First-principles data

ScBi2O4I [P4/mmm, No. 123] by HSE06 -> theoretical smallest direct band-gap energy Eg,dir 2.91 eV
In2SrAsP [P-3m1, No. 164] by HSE06 -> theoretical smallest direct band-gap energy Eg,dir 0.64 eV
BaCs2Cl4 [I-42d, No. 122] by HSE06 -> theoretical smallest direct band-gap energy Eg,dir 6.47 eV
URaO4 [P-1, No. 2] by HSE06 -> theoretical smallest direct band-gap energy Eg,dir 3.97 eV
Sc3PS2I2 [Immm, No. 71] by HSE06 -> theoretical smallest direct band-gap energy Eg,dir 1.35 eV
NaLa(SO4)2·H2O [P3121, No. 152] by HSE06 -> theoretical smallest direct band-gap energy Eg,dir 7.74 eV
AlInBeTe4 [I-4, No. 82] by HSE06 -> theoretical smallest direct band-gap energy Eg,dir 1.93 eV, density 5.12 g/cm^3
TiNaCl4 [Fmmm, No. 69] by r²SCAN -> theoretical smallest direct band-gap energy Eg,dir 1.05 eV